Compound  Symmetry  Method  Result
K$_2$BeVF$_6$  Fm$\bar{3}$m, cubic  r²SCAN+U  unit cell volume 468.4 Å³; number of atoms in the cell 40
InSn  P4/mmm  DFT-PBEsol  unit cell volume 52.22 Å³; number of atoms in the cell 2; volume per atom 26.11 Å³
BaSb2  Pa-3  DFT-PBEsol  unit cell volume 524.5 Å³; number of atoms in the cell 12; volume per atom 43.71 Å³
ScAlN$_2$  P4/mmm, tetragonal  DFT-PBEsol  unit-cell volume 39.76 Å³; number of atoms in the cell 4
TiSnP$_2$N$_6$  Imm2, orthorhombic  DFT (r2SCAN)  unit cell volume (20 atoms) 266.1 Å³
NbS$_2$  R$\bar{3}$m, rhombohedral  GFN1-xTB (tight binding)  unit cell volume (hexagonal axes, 9 atoms) 144.8 Å³
HfNbSe4  P2/m  r²SCAN+D3(BJ)  conventional cell volume (Z = 1) 139.8 Å³
InGa2AlSb2As2  Cm  DFT (r2SCAN)  cell volume V (16 atoms) 435.3 Å³
Zr5Te4  I4/m  DFT (r2SCAN)  unit cell volume 457.8 Å³; number of formula units Z 2; volume per atom 25.43 Å³
Ca3YTe4  Cmmm  r²SCAN+rVV10  unit cell volume 493.6 Å³; number of formula units Z 2
Fe$_2$PtNi$_4$  Cm, monoclinic  DFT (r2SCAN)  cell volume V 164.7 Å³; number of atoms in the cell 14; volume per atom 11.77 Å³
Li$_2$InCl$_3$  Immm, orthorhombic  DFT-PBEsol  volume of the conventional unit cell (Z = 2) 258.7 Å³